DFT results

crystal; space group; method; result
In4NP2As; Cm, No. 8; MACE-MPA-0 (machine-learned potential); "volume of the conventional unit cell 384.6 Å³; number of formula units Z 2"
Sr2CdO3; Pnma, No. 62; DFT (r2SCAN); "volume of the conventional unit cell (24 atoms) 406.1 Å³; volume per atom 16.92 Å³"
FeNiIr2; P4/mmm; DFT (r2SCAN); "volume of the conventional unit cell 51.32 Å³; number of formula units Z 1; volume per atom 12.83 Å³"
Ge2SeO3; P21, No. 4; DFT (PBEsol); "volume of the conventional unit cell 217.2 Å³; number of atoms in the cell 12; volume per atom 18.10 Å³"
zircon-type lutetium vanadate; -; HSEsol; volume of the conventional unit cell (Z = 4) 299.5 Å³
Ag3RuS8; R-3; r²SCAN+rVV10; "volume of the conventional unit cell (hexagonal axes, Z = 3) 648.7 Å³; volume per atom 18.02 Å³"
CuInSnTe4; I-4, No. 82; DFT (PBEsol); "volume of the conventional unit cell (Z = 2) 442.7 Å³; volume per atom 31.62 Å³"
CuAu; P6/mmm, No. 191; DFT (r2SCAN); "volume of the conventional unit cell (Z = 3) 98.51 Å³; volume per atom 16.42 Å³"